Simulation summary

monoclinic Zr2CoNiSi2 in C2/m, #12, -0.75% [100] uniaxial strain; r2SCAN+SOC; mean density of states in a window of roughly ±0.2 eV centred on EF: 0.525 states/eV per atom